As2 Ge1 Hf6 (P3) by MACE-MPA-0 (machine-learned potential) => unit cell volume 342.3 Å³, number of formula units Z 2